Calculated properties

tetragonal FeO$_6$ScTe (P4$_2$nm), T/K = 300 / r²SCAN+U / 3rd-order/2nd-order force ratio in percent for thermal displacements with classical statistics: 13 / Γ$_{4ph}$ as a percentage of Γ$_{total}$ for heat-carrying phonons: 3 / percentage of lattice thermal conductivity from wave-like tunnelling: 3
rhombohedral Mg$_3$N$_2$ (R-3c), T/K = 600 / DFT (r2SCAN) / 3rd-order/2nd-order force ratio in percent for thermal displacements with classical statistics: 21 / Γ$_{4ph}$ as a percentage of Γ$_{total}$ for heat-carrying phonons: 7 / percentage of lattice thermal conductivity from wave-like tunnelling: 8
triclinic CrFO$_3$Se (P-1), T/K = 300 / r²SCAN+U / 3rd-order/2nd-order force ratio in percent for thermal displacements with classical statistics: 16 / Γ$_{4ph}$ as a percentage of Γ$_{total}$ for heat-carrying phonons: 9 / percentage of lattice thermal conductivity from wave-like tunnelling: 3
orthorhombic Al$_2$N$_2$O$_3$SiSr (P2$_1$2$_1$2$_1$), T/K = 300 / DFT (r2SCAN) / 3rd-order/2nd-order force ratio in percent for thermal displacements with classical statistics: 13 / Γ$_{4ph}$ as a percentage of Γ$_{total}$ for heat-carrying phonons: 12 / percentage of lattice thermal conductivity from wave-like tunnelling: 24
G-La$_2$O$_7$Si$_2$, T/K = 300 / DFT (r2SCAN) / 3rd-order/2nd-order force ratio in percent for thermal displacements with classical statistics: 14 / Γ$_{4ph}$ as a percentage of Γ$_{total}$ for heat-carrying phonons: 10 / percentage of lattice thermal conductivity from wave-like tunnelling: 33
YSbSe3 (P21/m), at 300 K / r²SCAN+rVV10 / 3rd-order/2nd-order force ratio in percent for thermal displacements with classical statistics: 19 / Γ$_{4ph}$ as a percentage of Γ$_{total}$ for heat-carrying phonons: 5 / percentage of lattice thermal conductivity from wave-like tunnelling: 4
hexagonal Cl$_3$Nd$_3$O$_6$U (P6$_3$/m), T/K = 600 / DFT (r2SCAN) / 3rd-order/2nd-order force ratio in percent for thermal displacements with classical statistics: 19 / Γ$_{4ph}$ as a percentage of Γ$_{total}$ for heat-carrying phonons: 13 / percentage of lattice thermal conductivity from wave-like tunnelling: 45
tetragonal Li$_6$N$_4$W (P4$_2$/nmc), T/K = 600 / DFT (r2SCAN) / 3rd-order/2nd-order force ratio in percent for thermal displacements with classical statistics: 24 / Γ$_{4ph}$ as a percentage of Γ$_{total}$ for heat-carrying phonons: 8 / percentage of lattice thermal conductivity from wave-like tunnelling: 17
trigonal Mg$_2$NiO$_3$ (P-3m1), T/K = 600 / r²SCAN+U / 3rd-order/2nd-order force ratio in percent for thermal displacements with classical statistics: 21 / Γ$_{4ph}$ as a percentage of Γ$_{total}$ for heat-carrying phonons: 13 / percentage of lattice thermal conductivity from wave-like tunnelling: 5
tetragonal Ba$_2$CuO$_6$Te (I4/mmm), T/K = 300 / DFT (r2SCAN) / 3rd-order/2nd-order force ratio in percent for thermal displacements with classical statistics: 18 / Γ$_{4ph}$ as a percentage of Γ$_{total}$ for heat-carrying phonons: 17 / percentage of lattice thermal conductivity from wave-like tunnelling: 7
monoclinic Ba$_6$Se$_5$Te (C2/m), T/K = 600 / r²SCAN+rVV10 / 3rd-order/2nd-order force ratio in percent for thermal displacements with classical statistics: 28 / Γ$_{4ph}$ as a percentage of Γ$_{total}$ for heat-carrying phonons: 19
orthorhombic B$_{16}$Co$_5$ (Pmma), T/K = 300 / DFT (r2SCAN) / 3rd-order/2nd-order force ratio in percent for thermal displacements with classical statistics: 15 / Γ$_{4ph}$ as a percentage of Γ$_{total}$ for heat-carrying phonons: 3 / percentage of lattice thermal conductivity from wave-like tunnelling: 3